Simulation summary

Within DFT-r2SCAN, HfSb (space group #198) (remark: metallic, and in good metals electrons carry most of the heat) is found to have an electronic thermal conductivity by Wiedemann Franz at 300 K of 34 W/(m K), a bulk over shear modulus of 1.97, a longitudinal sound speed of 4.17 km/s, a transverse sound speed of 2.30 km/s, a mean sound speed of 2.56 km/s, a Debye temperature of 271 K and a minimum lattice thermal conductivity of 0.62 W/(m K).
Within DFT-r2SCAN, LaMgN3 (space group #2) is found to have an absorption of a small sphere in water (400 to 700 nm) of 12 μm²/μm³ and an absorption of a small sphere in water (700 to 1350 nm) of 19 μm²/μm³.
Within DFT-r2SCAN, Ta3W (space group #63) is found to have an interband ε2 (0.5 eV) of 84, an interband ε2 (0.75 eV) of 30, an interband ε2 (1 eV) of 14, an interband ε2 (1.25 eV) of 9.1, an interband ε2 (1.5 eV) of 9.1 and an interband ε2 (2 eV) of 12.
Within DFT-r2SCAN, IrCu5 (space group C2/m) is found to have an electrons per atom (filled shells, Ir 5d) of 8.2, a band centre from the Fermi level (filled shells, Ir 5d) of -3.18 eV, an electrons per atom (filled shells, Cu 3d) of 9.8 and a band centre from the Fermi level (filled shells, Cu 3d) of -2.98 eV.
C4N5S3 (space group #2) was studied in OFR2, where its density of states within about 0.4 eV of the Fermi level equals 0.186 states/eV per atom.
LaY2NC2 (space group #164) (biaxially strained by +1% in the (0001) plane) was studied in PET-OMAD-S (machine-learned potential), where its lowest optical phonon at the zone centre (negative if imaginary) equals 79.62 cm⁻¹.
Al2Si5As2 (space group #156) was studied in derived from Boltzmann transport at a constant relaxation time (r2SCAN's bands fitted to HSE06's, with spin-orbit coupling), and from Boltzmann transport with scattering in proportion to the density of states (r2SCAN's bands fitted to HSE06's, with spin-orbit coupling), where its Seebeck coefficient without doping at 300 K on which both models agree equals -203 μV/K.
Ca4Cu3Si (space group Pmm2) was studied in DFT-r2SCAN, where its states at the Fermi level per eV per atom of its element (Ca 3d) equals 0.47, its states at the Fermi level per eV per atom of its element (Cu 3d) equals 0.062 and its states at the Fermi level per eV per atom of its element (Si 3p) equals 0.36.
Ti2Pd4Ni2B (space group #139) was studied in BEEF-vdW, where its calculated band gap equals 0.00 eV.
Within DFT-r2SCAN, BaP10 (space group #36) is found to have an electron mass (along c) of 1.1 m_e, an electron mass (along a) of 1.2 m_e and an electron mass (along b) of 2.3 m_e.
Sc4SiS2 (space group #63) was studied in DFT-r2SCAN, where its elastic constant (C11) equals 163 GPa, its elastic constant (C12) equals 70.3 GPa, its elastic constant (C13) equals 51.8 GPa, its elastic constant (C22) equals 140 GPa, its elastic constant (C23) equals 70.9 GPa and its elastic constant (C33) equals 167 GPa.
Sc2FeCo (space group P4/mmm) was studied in MACE-MPA-0 (machine-learned potential), where its lowest optical phonon at the zone centre (negative if imaginary) equals 108.2 cm⁻¹.
Ti2Be (space group #140) (partner: MgO(001)) was studied in DFT-r2SCAN, where its work of adhesion to MgO(001) by r2SCAN equals 1.38 J/m², its wetting ratio with MgO(001) by r2SCAN equals 0.29 and its energy of the interface with MgO(001) by r2SCAN equals 2.13 J/m².
MgTiF6 (space group #148) (temperature: 300 K) was studied in DFT-r2SCAN, where its frequency below which heat is carried in 100 nm grains (50%) equals 104 cm-1 and its frequency below which heat is carried in 100 nm grains (90%) equals 359 cm-1.
Nb3Ru3Ga2 (space group R3m) (on the lattice of V3Ru3Ga2) was studied in r2SCAN+SOC, where its density of states within about 0.2 eV of the Fermi level equals 0.648 states/eV per atom.
Within DFT-r2SCAN, Ca3PdAg2 (space group Cmmm) is found to have a unscreened plasma energy of free electrons of 5.58 eV, a least unscreened plasma energy over polarisations of 5.50 eV, a lowest plasmon of 10.36 eV, a plasmonic quality −ε1/ε2 at 633 nm of 1.7, a sunlight absorbed by an opaque piece of 29 % and a daylight through a 10 nm film of 52 %.